Computed values

crystal & symmetry & case & theory & remark & result \\
\hline
Mn2SiO3(OH)2·H2O & Pca21 & - & r²SCAN+U+rVV10 and HSE06 & signs depend on the cell's orientation & piezoelectric strain constant d15 5.0 pC/N; piezoelectric strain constant d24 2.9 pC/N; piezoelectric strain constant d31 2.0 pC/N; piezoelectric strain constant d32 1.5 pC/N; piezoelectric strain constant d33 0.4 pC/N \\
Ga4Al3InAs6Sb2 & Cm & -1.2% uniaxial strain along [100] & HSE & - & lattice parameter a 14.15 angstrom; b-axis lattice constant 8.304 angstrom; lattice parameter c 8.268 angstrom; crystallographic density Dx 4.871 g/cc; average nearest-neighbor distance 2.499 angstrom; shortest bond length from Sb to its first coordination sphere 2.586 angstrom \\